{"formula": "monoclinic hafnium dioxide", "sg": "P2₁/c", "case": "fluorine–silicon defect pair (Fᵢ–Si(Hf))", "xc": "r²SCAN", "remark": "Si_Hf–F_i(+2) can rearrange into a lower defect; the host may rearrange around Si_Hf–F_i(0); Si_Hf–F_i can rearrange into a lower defect; the host may rearrange around Si_Hf–F_i(+2)", "(2+/0) CTL above the VBM [eV]": -0.30}
{"formula": "MgBaSiS₄", "sg": "P2₁/m", "case": "substitutional cesium impurity at the barium site (CsBa), 1 in 4", "xc": "HSE", "theoretical maximum gap around the Fermi energy [eV]": 3.302, "theoretical energy gap between occupied and unoccupied states [eV]": 0.000}
{"formula": "Ti₄Fe₆O₁₅", "sg": "P1̄", "xc": "r²SCAN+U", "average electron effective mass [m0]": 14.00}
{"formula": "KRbGeSeS₂", "sg": "C2/m", "xc": "r²SCAN+rVV10", "V_zz(Se) [×10²¹ V/m²]": 39.2, "η of the EFG at Se": 0.09}